r²SCAN+rVV10 gives the 119Sn Mössbauer spectrum of orthorhombic Sr2SnSbS5 (Cmc21) an isomer shift against CaSnO3 or SnO2 (Sn) of 2.20 mm/s, a quadrupole splitting (Sn) of 0.89 mm/s, a field gradient Vzz (Sn) of -9.85 ×10²¹ V/m² and a field gradient's asymmetry (Sn) of 0.74.